* Li2HgBr4 (#39): HSE06 hybrid DFT configurational energy (I-42m ordering taken as zero) 17.70 meV/atom